Calculations on p-type transport in TaSr₂N₃ in C2/c, no. 15 with HSE06+SOC yield a highest power factor over relaxation time (300 K) of 13 ×10¹⁰ W/(m K² s), a highest power factor over relaxation time (600 K) of 20 ×10¹⁰ W/(m K² s) and a highest power factor over relaxation time (900 K) of 22 ×10¹⁰ W/(m K² s).
Calculations on p-type transport in MgAs₄ in P4₁2₁2, no. 92 with r²SCAN+SOC (remark: The undoped crystal's own electrons and holes change the coefficient by 10 μV/K or more up to 10¹⁸ per cm³ at 900 K, and the second set's often at heavier doping and lower temperature too. Those values hang on the gap, and on giving electrons and holes the same relaxation time. r2SCAN usually makes a gap too narrow. HSE06 gives these bands a gap of 1.45 eV) yield a highest power factor over relaxation time (300 K) of 16 ×10¹⁰ W/(m K² s), a highest power factor over relaxation time (600 K) of 31 ×10¹⁰ W/(m K² s) and a highest power factor over relaxation time (900 K) of 39 ×10¹⁰ W/(m K² s).
With HSE06+SOC, we obtain for electrons in SrCaZnAs2 in Cmc21 a highest power factor over relaxation time (300 K) of 4.1 ×10¹⁰ W/(m K² s), a highest power factor over relaxation time (600 K) of 12 ×10¹⁰ W/(m K² s) and a highest power factor over relaxation time (900 K) of 22 ×10¹⁰ W/(m K² s).
With r²SCAN+SOC, we obtain for holes in AgInS2 in Pna21 (remark: The undoped crystal's own electrons and holes change the coefficient by 10 μV/K or more up to 10¹⁸ per cm³ at 900 K, and the second set's often at heavier doping and lower temperature too. Those values hang on the gap, and on giving electrons and holes the same relaxation time. r2SCAN usually makes a gap too narrow. HSE06 gives these bands a gap of 1.61 eV) a highest power factor over relaxation time (300 K) of 9.7 ×10¹⁰ W/(m K² s), a highest power factor over relaxation time (600 K) of 22 ×10¹⁰ W/(m K² s) and a highest power factor over relaxation time (900 K) of 31 ×10¹⁰ W/(m K² s).
Calculations on p-type transport in Ag₂GeS₃ in Cc, no. 9 with HSE06+SOC yield a highest power factor over relaxation time (300 K) of 14 ×10¹⁰ W/(m K² s), a highest power factor over relaxation time (600 K) of 24 ×10¹⁰ W/(m K² s) and a highest power factor over relaxation time (900 K) of 32 ×10¹⁰ W/(m K² s).
Calculations on electron transport in Be₈Na₆O₁₁ in P-1, no. 2 with HSE06+SOC yield a highest power factor over relaxation time (300 K) of 3.2 ×10¹⁰ W/(m K² s), a highest power factor over relaxation time (600 K) of 8.6 ×10¹⁰ W/(m K² s) and a highest power factor over relaxation time (900 K) of 15 ×10¹⁰ W/(m K² s).
Calculations on electron transport in Sn₃Ba₄O₁₀ in I4/mmm, no. 139 with HSE06+SOC yield a highest power factor over relaxation time (300 K) of 2.7 ×10¹⁰ W/(m K² s), a highest power factor over relaxation time (600 K) of 6.9 ×10¹⁰ W/(m K² s) and a highest power factor over relaxation time (900 K) of 11 ×10¹⁰ W/(m K² s).
Calculations on holes in Rb3MgH5 in I4/mcm with HSE06+SOC yield a highest power factor over relaxation time (300 K) of 4.2 ×10¹⁰ W/(m K² s), a highest power factor over relaxation time (600 K) of 10 ×10¹⁰ W/(m K² s) and a highest power factor over relaxation time (900 K) of 14 ×10¹⁰ W/(m K² s).
With r²SCAN+SOC, we obtain for electron transport in Sb₄Te₃Se₃ in Cm, no. 8 (remark: The undoped crystal's own electrons and holes change the coefficient by 10 μV/K or more up to 10¹⁸ per cm³ at 300 K, up to 10¹⁹ at 600 K and up to 10¹⁹ at 900 K, and the second set's often at heavier doping and lower temperature too. Those values, of which some even have their sign reversed, hang on the gap, and on giving electrons and holes the same relaxation time. r2SCAN usually makes a gap too narrow. HSE06 gives these bands a gap of 0.06 eV) a highest power factor over relaxation time (300 K) of 6.8 ×10¹⁰ W/(m K² s), a highest power factor over relaxation time (600 K) of 23 ×10¹⁰ W/(m K² s) and a highest power factor over relaxation time (900 K) of 41 ×10¹⁰ W/(m K² s).
Calculations on electron transport in In₂Ba₃O₆ in I4/mmm, no. 139 with r²SCAN+SOC yield a highest power factor over relaxation time (300 K) of 2.9 ×10¹⁰ W/(m K² s), a highest power factor over relaxation time (600 K) of 8.2 ×10¹⁰ W/(m K² s) and a highest power factor over relaxation time (900 K) of 14 ×10¹⁰ W/(m K² s).
With r²SCAN+SOC, we obtain for electron transport in Al₂SeO₆ in Pnnm, no. 58 a highest power factor over relaxation time (300 K) of 9.5 ×10¹⁰ W/(m K² s), a highest power factor over relaxation time (600 K) of 20 ×10¹⁰ W/(m K² s) and a highest power factor over relaxation time (900 K) of 26 ×10¹⁰ W/(m K² s).
Calculations on electron transport in AuLaBaSe₂S in Cmcm, no. 63 with HSE06+SOC yield a highest power factor over relaxation time (with a coefficient of at least 100 microvolt per K, 300 K) of 4.2 ×10¹⁰ W/(m K² s).
With HSE06+SOC, we obtain for p-type transport in Ga₂BaSe₂S₂ in Cccm, no. 66 a highest power factor over relaxation time (300 K) of 7.0 ×10¹⁰ W/(m K² s), a highest power factor over relaxation time (600 K) of 16 ×10¹⁰ W/(m K² s) and a highest power factor over relaxation time (900 K) of 25 ×10¹⁰ W/(m K² s).
Calculations on electron transport in SnMg₂SiP₄ in I-4, no. 82 with r²SCAN+SOC yield a highest power factor over relaxation time (with a coefficient of at least 100 microvolt per K, 300 K) of 7.7 ×10¹⁰ W/(m K² s) and a highest power factor over relaxation time (with a coefficient of at least 100 microvolt per K, 600 K) of 28 ×10¹⁰ W/(m K² s).
Calculations on electron transport in scheelite-type MoPbO₄ with HSE06+SOC yield a highest power factor over relaxation time (300 K) of 21 ×10¹⁰ W/(m K² s), a highest power factor over relaxation time (600 K) of 37 ×10¹⁰ W/(m K² s) and a highest power factor over relaxation time (900 K) of 45 ×10¹⁰ W/(m K² s).
With r²SCAN+SOC, we obtain for electrons in SrSiTeO6 in P312 a highest power factor over relaxation time (300 K) of 3.1 ×10¹⁰ W/(m K² s), a highest power factor over relaxation time (600 K) of 8.5 ×10¹⁰ W/(m K² s) and a highest power factor over relaxation time (900 K) of 15 ×10¹⁰ W/(m K² s).
With r²SCAN+SOC, we obtain for electron transport in SnSr₄Se₅ in I4, no. 79 a highest power factor over relaxation time (300 K) of 52 ×10¹⁰ W/(m K² s), a highest power factor over relaxation time (600 K) of 80 ×10¹⁰ W/(m K² s) and a highest power factor over relaxation time (900 K) of 100 ×10¹⁰ W/(m K² s).
Calculations on p-type transport in AgAsO₃ in R-3, no. 148 with r²SCAN+SOC (remark: The undoped crystal's own electrons and holes change the coefficient by 10 μV/K or more up to 10¹⁹ per cm³ at 900 K, and the second set's often at heavier doping and lower temperature too. Those values hang on the gap, and on giving electrons and holes the same relaxation time. r2SCAN usually makes a gap too narrow. HSE06 gives these bands a gap of 2.17 eV) yield a highest power factor over relaxation time (300 K) of 33 ×10¹⁰ W/(m K² s), a highest power factor over relaxation time (600 K) of 55 ×10¹⁰ W/(m K² s) and a highest power factor over relaxation time (900 K) of 59 ×10¹⁰ W/(m K² s).
Calculations on electron transport in calcium ferrite-type Al₂MgO₄ in Pnma, no. 62 with r²SCAN+SOC yield a highest power factor over relaxation time (600 K) of 7.2 ×10¹⁰ W/(m K² s) and a highest power factor over relaxation time (900 K) of 13 ×10¹⁰ W/(m K² s).
Calculations on electron transport in Hf₂CaSrO₆ in Imm2, no. 44 with r²SCAN+SOC yield a highest power factor over relaxation time (300 K) of 4.2 ×10¹⁰ W/(m K² s), a highest power factor over relaxation time (600 K) of 16 ×10¹⁰ W/(m K² s) and a highest power factor over relaxation time (900 K) of 36 ×10¹⁰ W/(m K² s).
Calculations on p-type transport in ZnMgS₂ in P-4m2, no. 115 with HSE06+SOC yield a highest power factor over relaxation time (300 K) of 20 ×10¹⁰ W/(m K² s), a highest power factor over relaxation time (600 K) of 57 ×10¹⁰ W/(m K² s) and a highest power factor over relaxation time (900 K) of 90 ×10¹⁰ W/(m K² s).
Calculations on p-type transport in α-cristobalite GeO₂ in P4₁2₁2, no. 92 with HSE06+SOC yield a highest power factor over relaxation time (300 K) of 7.4 ×10¹⁰ W/(m K² s), a highest power factor over relaxation time (600 K) of 17 ×10¹⁰ W/(m K² s) and a highest power factor over relaxation time (900 K) of 20 ×10¹⁰ W/(m K² s).
Calculations on electron transport in C₂H₆BiN₉OS in P-1, no. 2 with HSE06+SOC yield a highest power factor over relaxation time (300 K) of 7.2 ×10¹⁰ W/(m K² s), a highest power factor over relaxation time (600 K) of 6.8 ×10¹⁰ W/(m K² s) and a highest power factor over relaxation time (900 K) of 6.3 ×10¹⁰ W/(m K² s).
With HSE06+SOC, we obtain for electron transport in Cu₂O in Imma, no. 74 a highest power factor over relaxation time (300 K) of 2.1 ×10¹⁰ W/(m K² s), a highest power factor over relaxation time (600 K) of 5.7 ×10¹⁰ W/(m K² s) and a highest power factor over relaxation time (900 K) of 12 ×10¹⁰ W/(m K² s).